Calculated properties

Compound & Space group & Theory & Superconducting gap Δ [meV] & λ$_{L}$ [nm] & Superconducting coherence length [nm] & Renormalized Sommerfeld coefficient γ$_{0}$(1 + λ$_{ep}$) [mJ/(K² mol of formula units)] & Density of states at the Fermi level for both spins [per eV per atom] & Plasma frequency ω$_{p}$ [eV] \\
\hline
Pd$_{2}$Ga$_{3}$ & No. 164 & r2SCAN meta-GGA & 0.065 & 43 & 1800 & 4.9 & 0.29 & 5.5 \\